First-principles data

TiSTe (P3m1), biaxially strained by +1.2% in the (0001) plane
functional: rev-vdW-DF2
cell volume per atom: 24 Å^3/atom

K2MgSnTe4 (I-42m), (100) surface
functional: r2SCAN+rVV10
valence band maximum below the vacuum level: 5.7 eV

(112̄0)-oriented Pb₂MgS₂Se surface (P3̄m1), 8.1 Å slab
functional: r2SCAN+rVV10
conduction band minimum below the vacuum level: 3.2 eV

C16H12MnN8 (C2/c)
functional: r2SCAN+rVV10
energy above the convex hull: 234 meV per atom
energy of cohesion: 5.19 eV atom⁻¹
density: 1.50 g/cm^3